First-principles data

monoclinic ZrPbGeO5 (space group No. 15) | DFT (r2SCAN) | average volume per atom 14.4 Å³ per atom
tetradymite-type Sb2Te2Se (space group R-3m), (01-18) surface, ending in Te over Sb | r²SCAN+rVV10 | calculated surface gap 0.19 eV
monoclinic AlGa2B2As5 (space group No. 8), under biaxial strain of +1% in the (010) plane | DFT (PBEsol) | average volume per atom 19.1 Å³ per atom
cubic KF (100)/tetragonal AuI (001) interface | r²SCAN+rVV10 | interfacial work of separation 0.191 J/m^2 | shortest nearest-neighbor distance across the interface 3.20 Å | interface dipole (ID) -0.484 eV
tetragonal zinc diphosphide (space group No. 98) | DFT (PBEsol) | lowest optical phonon frequency at Γ (imaginary shown as negative) 93.74 cm⁻¹
orthorhombic Sn2Cu2NiCo3 (space group No. 69) | DFT (PBEsol) | crystal density 9.842 g cm⁻³ | average nearest-neighbour interatomic distance 2.584 Å | lattice parameter a 7.060 Å | b-axis lattice constant 7.547 Å | cell parameter along the c axis 7.600 Å | mean nearest-neighbour (NN) distance of nickel for a coordination number of 12 2.618 Å
trigonal UTlKBr6 (space group No. 163) | r²SCAN+U | heat of formation -1.58 eV/atom
cubic Fe15Pt (space group No. 221) | DFT (r2SCAN) | magnetic moment 2.56 μB per atom
CaO4Cl2, neutral vacancy on the Ca sublattice in a sheet, 28-atom cell, chemical potentials of the pure elements | hybrid DFT (HSE06) (remark: doubtful: it includes the strain energy of another functional's geometry) | formation enthalpy 9.57 eV
cubic Pd3U3Sb4 (space group No. 220) | DFT (r2SCAN) | separation of the two highest valence bands in the VBM spin channel 0.00 eV
Ca2Al2SiO7 (space group P-421m) | DFT (r2SCAN) | electron DOS effective mass 0.47 mₑ | N_c at 300 K 8.1e+18 cm⁻³ | energy distance from the lowest conduction band to the next 1.68 eV | effective mass of a hole (m*_h) 5.3 mₑ | m*_DOS,h 5.1 mₑ | effective density of states in the valence band at 300 K 2.9e+20 cm⁻³
tetragonal Y2Ce4O11 (space group No. 115) | DFT (r2SCAN) | average volume per atom 14.0 Å³ per atom
MoOCl4 (space group P-1) | r²SCAN+rVV10 | effective hole mass 10° away from the [1−10] direction 4.3 mₑ | effective hole mass 9° away from the [110] direction 6.0 mₑ | effective mass of holes at 12° to the ab-plane normal 22 mₑ
monoclinic AuNiF5 (space group No. 15) | r²SCAN+U | Ni-projected spin moment magnitude from a calculation with spin-orbit coupling 1.73 Bohr magnetons
Ta3TiVN5 (space group P3m1) | MACE-MPA-0 (machine-learned potential) | average volume per atom 10.3 Å³ per atom
Bi2Te3 (space group Fmm2), electrons | r²SCAN + SOC (remark: The undoped crystal's own electrons and holes change the coefficient by 10 μV/K or more up to 10¹⁸ per cm³ at 300 K, up to 10¹⁹ at 600 K and up to 10²⁰ at 900 K, and the second set's often at heavier doping and lower temperature too. Those values hang on the gap, and on giving electrons and holes the same relaxation time. r2SCAN usually makes a gap too narrow. HSE06 gives these bands a gap of 0.17 eV) | (S²σ/τ)_max at T = 900 K subject to abs(S) ≥ 100 μV/K 13 ×10¹⁰ W/(m K² s)
rhombohedral LuSF (space group No. 166) | DFT (r2SCAN) | ε(0) 13.6
orthorhombic Zn3Sr (space group No. 62) | DFT (r2SCAN) | average Bader volume of Sr 20.1 Å3 | average Bader volume of Zn 22.4 Å3
ZrTiTe4 (space group P2/m), -1.2% biaxial strain in the (100) plane | r²SCAN+D3(BJ) | lowest optical phonon frequency at Γ (imaginary shown as negative) 74.61 cm⁻¹
triclinic SnZnP2O7 (space group No. 2), 300 K | DFT (r2SCAN) | median free path of the heat carriers 10 nm | κ-weighted median phonon speed 2.2 km s⁻¹ | median τ_ph (heat carriers) 4.6 ps
monoclinic C12H14Cl2I4N2Pb (space group No. 14) | r²SCAN+rVV10 | elastic constant C44 5.6 GPa | elastic constant C55 8.0 GPa | elastic constant C66 2.0 GPa | elastic constant C15 3.6 GPa | elastic constant C25 -1.5 GPa | elastic constant C35 -2.1 GPa
cubic YNiSb (100)/trigonal ZrSe2 (0001) interface | r²SCAN+rVV10 | interfacial work of separation 1.07 J/m^2 | shortest nearest-neighbor distance across the interface 2.29 Å | interface dipole (ID) -1.51 eV
tetragonal Al3RuSc4 (space group No. 123) | DFT (r2SCAN) | magnetic moment 0.00 μB per atom
rhombohedral Co2FeY (space group No. 166) | DFT (r2SCAN) | modulus of rigidity (G) 44.1 GPa | Young's modulus E 119 GPa | lateral contraction ratio ν 0.34 | crystal density 7.31 g cm⁻³ | bulk modulus of elasticity 127 GPa | universal anisotropy 0.83
F-43m CdSe(110) on P-3m1 SrMg2Bi2(0001) | r²SCAN+rVV10 with HSE06 band edges | valence-band edge of CdSe above that of SrMg2Bi2 -1.37 eV | conduction-band edge of CdSe above that of SrMg2Bi2 -0.55 eV
trigonal zinc monoselenide (space group No. 156), under biaxial strain of +2% in the (0001) plane | DFT (r2SCAN) | out-of-plane strain ε_⊥ for the (0001) orientation -1.170 %
monoclinic HfAgSi2O7 (space group No. 5) | DFT (r2SCAN) | O 2p orbital occupancy per atom 5.1 | O 2p-band center vs. VBM (occupied states) -2.87 eV
monoclinic Al3Ir2La2 (space group No. 12) | DFT (r2SCAN) | heat of formation -0.86 eV/atom
Sc2Ru5AlSi2 (space group P4/mbm) | DFT (r2SCAN) | Sc 3d orbital occupancy per atom 1.7 | occupied Sc 3d band centre relative to E_F -2.05 eV | Ru 4d orbital occupancy per atom 7.6 | occupied Ru 4d band centre relative to E_F -2.28 eV | Al 3p orbital occupancy per atom 2.1 | occupied Al 3p band centre relative to E_F -2.92 eV
BaSnS2 (space group P21/c) | r²SCAN+rVV10 | elastic constant C46 -3.3 GPa
tetragonal AlMg2AgSe4 (space group No. 121), hole transport | r²SCAN + SOC | max. power factor/τ (T = 300 K) 24 ×10¹⁰ W/(m K² s) | max. power factor/τ (T = 600 K) 30 ×10¹⁰ W/(m K² s) | max. power factor/τ (T = 900 K) 34 ×10¹⁰ W/(m K² s)
orthorhombic Ni10TaCa (space group No. 47) | r²SCAN + SOC | upper bound on (BH)_max 15 kJ/m³ | spin-only saturation magnetization μ₀M_s 0.28 T